Calculated properties

r²SCAN+U gives CoSnTeO6 (P-31c) a modulus of rigidity of 63.1 GPa, a Young's modulus of 165 GPa, a Poisson ratio of 0.30, a ρ_calc of 6.35 g/cm³, a bulk modulus under hydrostatic loading of 130 GPa and an A^U of 0.63.
r²SCAN gives Pd6PH2 (P2_1/m) a modulus of rigidity of 29 GPa and a Young's modulus of 82 GPa.
r²SCAN+rVV10 gives Cs2LiLuCl6 (Fm-3m) a modulus of rigidity of 15.2 GPa, a Young's modulus of 38.5 GPa, a Poisson ratio of 0.26, a ρ_calc of 4.01 g/cm³, a bulk modulus under hydrostatic loading of 27.0 GPa and an A^U of 0.23.
PBEsol gives TiRhAs (Pnma) a modulus of rigidity of 87 GPa and a Young's modulus of 228 GPa.
r²SCAN gives Y3ScPd12 (P4/mmm) a modulus of rigidity of 58.5 GPa, a Young's modulus of 154 GPa, a Poisson ratio of 0.32, a ρ_calc of 9.81 g/cm³, a bulk modulus under hydrostatic loading of 142 GPa and an A^U of 0.42.
r²SCAN+rVV10 gives CaSnN2 (Pca2_1) a modulus of rigidity of 40 GPa and a Young's modulus of 104 GPa.
r²SCAN predicts that α-IrSn4 has a modulus of rigidity of 49.0 GPa, a Young's modulus of 124 GPa, a Poisson ratio of 0.27, a ρ_calc of 9.49 g/cm³, a bulk modulus under hydrostatic loading of 90.2 GPa and an A^U of 0.32.
r²SCAN predicts that LiIn(CN2)2 (Pbcn) has a modulus of rigidity of 25.6 GPa, a Young's modulus of 68.8 GPa, a Poisson ratio of 0.34, a ρ_calc of 3.54 g/cm³, a bulk modulus under hydrostatic loading of 61.7 GPa and an A^U of 4.9.
r²SCAN gives TbNiIn (P-62m) a modulus of rigidity of 30 GPa and a Young's modulus of 82 GPa.
r²SCAN gives Sr2ZnTe2F2 (P-4m2) a modulus of rigidity of 27.2 GPa, a Young's modulus of 69.1 GPa, a Poisson ratio of 0.27, a ρ_calc of 5.27 g/cm³, a bulk modulus under hydrostatic loading of 49.4 GPa and an A^U of 0.49.
r²SCAN gives TaNb3In2C2 (P3m1) a modulus of rigidity of 106 GPa, a Young's modulus of 264 GPa, a Poisson ratio of 0.25, a ρ_calc of 9.40 g/cm³, a bulk modulus under hydrostatic loading of 173 GPa and an A^U of 0.09.
r²SCAN gives barium hexafluoroplumbate (BaPbF6) (R-3m) a modulus of rigidity of 21.7 GPa, a Young's modulus of 57.6 GPa, a Poisson ratio of 0.32, a ρ_calc of 6.00 g/cm³, a bulk modulus under hydrostatic loading of 54.4 GPa and an A^U of 1.1.
r²SCAN predicts that Hf2Be2C3 (R-3m) has a modulus of rigidity of 207 GPa and a Young's modulus of 478 GPa.
r²SCAN predicts that LuAuIn (P-62m) has a modulus of rigidity of 45.6 GPa, a Young's modulus of 119 GPa, a Poisson ratio of 0.30, a ρ_calc of 12.4 g/cm³, a bulk modulus under hydrostatic loading of 97.2 GPa and an A^U of 1.7.
r²SCAN predicts that Cs3HSe2O8 (C2/m) has a modulus of rigidity of 10.2 GPa, a Young's modulus of 26.5 GPa, a Poisson ratio of 0.30, a ρ_calc of 4.16 g/cm³, a bulk modulus under hydrostatic loading of 21.5 GPa and an A^U of 1.0.
PBEsol predicts that Pu4Tc7Ge6 (Im-3m) has a modulus of rigidity of 87 GPa and a Young's modulus of 224 GPa.
r²SCAN gives MgCrRh2 (P4/mmm) a modulus of rigidity of 76.9 GPa, a Young's modulus of 198 GPa, a Poisson ratio of 0.29, a ρ_calc of 8.25 g/cm³, a bulk modulus under hydrostatic loading of 155 GPa and an A^U of 0.80.
r²SCAN+rVV10 gives CuGaTeSe (Cc) a modulus of rigidity of 30.1 GPa, a Young's modulus of 78.1 GPa, a Poisson ratio of 0.30, a ρ_calc of 5.85 g/cm³, a bulk modulus under hydrostatic loading of 64.6 GPa and an A^U of 0.76.
r²SCAN gives Ca6Ag16N (Im-3m) a modulus of rigidity of 28.0 GPa, a Young's modulus of 74.5 GPa, a Poisson ratio of 0.33, a ρ_calc of 7.03 g/cm³, a bulk modulus under hydrostatic loading of 73.9 GPa and an A^U of 0.26.
r²SCAN gives Y3ScO6 (R-3) a modulus of rigidity of 68 GPa and a Young's modulus of 179 GPa.
r²SCAN predicts that NaCu2O2 (Pnma) has a modulus of rigidity of 36.2 GPa, a Young's modulus of 93.4 GPa, a Poisson ratio of 0.29, a ρ_calc of 5.11 g/cm³, a bulk modulus under hydrostatic loading of 67.6 GPa and an A^U of 1.4.
r²SCAN gives YCo3Ni2 (P6/mmm) a modulus of rigidity of 43 GPa and a Young's modulus of 116 GPa.
r²SCAN gives Au3InO6 (R-3) a modulus of rigidity of 57 GPa and a Young's modulus of 153 GPa.